Calculated properties

NbTi₃Si₃Ge (Pm, no. 6) by PET-OMAD-S (machine-learned potential) => volume of the unit cell 118.9 Å³, number of formula units Z 1
CePtPO (P4/nmm, no. 129) by SevenNet-0 (machine-learned potential) => volume of the unit cell 134.0 Å³, number of formula units Z 2, volume per atom 16.75 Å³
Na₂EuZnSb₂ (sodium europium zinc antimonide) (Pmc2₁, no. 26) by r2SCAN+rVV10 => volume of the unit cell (12 atoms) 320.5 Å³, volume per atom 26.71 Å³
HfSb2 (Cmcm) by r2SCAN+rVV10 => volume of the unit cell 1178 Å³, number of atoms in the cell 48
AlVO₄ (aluminum vanadium oxide) (C2/m, no. 12) by r2SCAN => volume of the unit cell 254.6 Å³, number of formula units Z 4
Sc₄YN₅ (scandium yttrium nitride) (I4/m, no. 87) by GAM => volume of the unit cell 247.5 Å³, number of formula units Z 2
Sn₄Se₃S₅ (P3m1, no. 156) by r2SCAN+rVV10 => volume of the unit cell 291.6 Å³, number of atoms in the cell 12
TaNb₃N₄ (tantalum niobium nitride) (R-3m, no. 166) by MACE-MPA-0 (machine-learned potential) => volume of the unit cell (hexagonal axes) 265.1 Å³, number of formula units Z 3
GeS (R3m, no. 160) by PBEsol => volume of the unit cell (hexagonal axes, Z = 3) 116.2 Å³, volume per atom 19.36 Å³
ZnTe (F-43m) by PBE => volume of the unit cell 236.0 Å³, number of atoms in the cell 8, volume per atom 29.51 Å³
In₄SnS₃ (indium tin sulfide) (I4/mmm, no. 139) by N12 => volume of the unit cell 370.3 Å³, number of formula units Z 2
Ca2Pd5Sn3 (Cmc21) by r2SCAN => volume of the unit cell 801.2 Å³, number of atoms in the cell 40
La6Ru3Ag (P21/m) by r2SCAN => volume of the unit cell 584.0 Å³, number of formula units Z 2
AsH (Cm, no. 8) by PBEsol+D3 (remark: doubtful: it relaxed to a cell whose proportions differ from the given one's by over 8%) => volume of the unit cell 117.3 Å³, number of atoms in the cell 8
AlBN₂ (R3m, no. 160) by r2SCAN => volume of the unit cell (hexagonal axes, Z = 3) 98.43 Å³
V-Sn compound VSn₂ (Fddd, no. 70) by PBEsol => volume of the unit cell 942.7 Å³, number of atoms in the cell 48
MgCoCuZn₂As₃ (C2/m, no. 12) by r2SCAN+rVV10 => volume of the unit cell 526.1 Å³, number of formula units Z 4
Ba-Ag compound BaAg (Pnma, no. 62) by PBEsol => volume of the unit cell 272.7 Å³, number of atoms in the cell 8
diamond cubic Si (Fd-3m, no. 227) by r2SCAN => volume of the unit cell (8 atoms) 161.0 Å³
TmBiO₃ (thulium bismuth oxide) (R3c, no. 161) by r2SCAN => volume of the unit cell (hexagonal axes, 30 atoms) 458.7 Å³, volume per atom 15.29 Å³
TlAg₂I₃ (thallium silver iodide) (Cmcm, no. 63) by PBEsol => volume of the unit cell (Z = 4) 836.3 Å³
ZnS (zinc sulfide) (P4₂/mnm, no. 136) by PBEsol => volume of the unit cell (8 atoms) 161.8 Å³
Hf3TeO8 (P21/c) by r2SCAN => volume of the unit cell (Z = 4) 594.7 Å³
Sr₄BaS₅ (strontium barium sulfide) (I4/mmm, no. 139) by PET-MAD-S 1.6 (machine-learned potential) => volume of the unit cell 576.4 Å³, number of formula units Z 2, volume per atom 28.82 Å³
Ti-Al compound Ti₄Al₃ (I4/mmm, no. 139) by r2SCAN => volume of the unit cell (Z = 2) 230.1 Å³, volume per atom 16.43 Å³
MnGaO3 (C2/m) by HSE06 => volume of the unit cell 221.6 Å³, number of formula units Z 4
Zn₄SeTe₃ (R3m, no. 160) by HSE06 => volume of the unit cell (hexagonal axes) 660.7 Å³, number of formula units Z 3
stishovite (SiO2) (P42/mnm) by r2SCAN+D3(BJ) => volume of the unit cell 46.39 Å³, number of atoms in the cell 6
Pb₁₆PtZr₁₆O₄₇ (lead platinum zirconium oxide) (P1, no. 1) by HSE06 => volume of the unit cell (Z = 1) 1190 Å³
Ba₂YInSe₅ (barium yttrium indium selenide) (Cmc2₁, no. 36) by PBEsol => volume of the unit cell (Z = 4) 1039 Å³, volume per atom 28.86 Å³
BiCuOS (P4/nmm, no. 129) by r2SCAN => volume of the unit cell (8 atoms) 128.4 Å³, volume per atom 16.05 Å³
GaB2P3 (Imm2) by PBEsol => volume of the unit cell 167.6 Å³, number of atoms in the cell 12